DFT results

| Crystal | Symmetry | Method | Lowest optical-branch frequency at the BZ center (negative for an imaginary mode) [1/cm] |
|---|---|---|---|
| SnGaSb | P-3m1, #164 | HSE06 hybrid DFT | 34.04 |